Calculated properties

## (021) Bi₂Al₄O₉ surface [No. 55], O-terminated, with AlO beneath, from the bulk band edges
r2SCAN results
surface ionization energy: 6.47 eV

## AgCuHgGeSe₄ [No. 82]
r²SCAN+rVV10 results
volume: 24.4 Å³ per atom

## In₂Al₃Sb₅ [No. 5]
DD-r²SCANH with spin-orbit coupling results
calculated band gap: 1.42 eV

## Sr₂IrZn₆ [No. 164]
r2SCAN results
states at Fermi level with spin-orbit coupling: 0.41 per eV per atom

## Sr₂NiPdP₂ [No. 187]
r2SCAN results
plasma frequency: 4.49 eV
rms Fermi velocity: 5.39 ×10⁵ m/s
resistivity times mean free path: 16.1 ×10⁻¹⁶ Ω m²
lowest plasma frequency: 0.49 eV
highest plasma frequency: 5.49 eV
resistivity times mean free path along best axis: 10.9 ×10⁻¹⁶ Ω m²

## Mg₂AuInSe₄ [No. 121]
r²SCAN and r²SCAN+rVV10 results
largest electrons' part of the Pockels coefficient: 0.48 pm/V

## hexagonal close-packed zirconium
r2SCAN results
plasma energy: 4.1 eV
root mean square Fermi speed: 0.45 ×10⁶ m/s
coupling weighted logarithmic mean phonon energy: 13 meV
coupling weighted root mean square phonon energy: 14 meV
lambda times mean square phonon energy: 110 meV²
phonon energy below which half of lambda lies: 12 meV

## Ta₃Nb₂CN₄ [No. 156]
PBEsol results
density of states within about 0.2 eV of the Fermi level: 0.298 states/eV per atom
shear modulus (Hill average): 224.3 GPa
Young's modulus (Hill average): 551.4 GPa
elastic constant C11: 613.4 GPa
elastic constant C12: 217.0 GPa
elastic constant C13: 143.1 GPa